{"compound": "Se4SnSrZn", "space_group": "Ama2, #40", "method": "r2SCAN+rVV10", "field gradient Vzz (Sr) [×10²¹ V/m²]": 2.71, "field gradient's asymmetry (Sr)": 0.65, "quadrupole coupling size (Sr) [MHz]": 20.0, "highest NQR line (Sr) [MHz]": 3.22, "field gradient Vzz (Zn) [×10²¹ V/m²]": -3.07, "field gradient's asymmetry (Zn)": 0.80}
{"compound": "Ba3Pd4Zn4", "space_group": "I-43m", "system": "(100) surface, 7.9 Å film", "method": "GGA-PBEsol", "density of states within about 0.2 eV of the Fermi level [states/eV per atom]": 0.488}